Computed values

Mo3Zn3N (molybdenum zinc nitride) in #227 was studied in r2SCAN, where its volume equals 13 Å^3/atom.